Computed values

Calculations on Sr2Pd3AuAl4 in P-4m2 with r²SCAN yield an average Bader charge of Sr of 1.40 e, an average Bader charge of Pd of -2.15 e, an average Bader charge of Au of -1.92 e and an average Bader charge of Al of 1.40 e.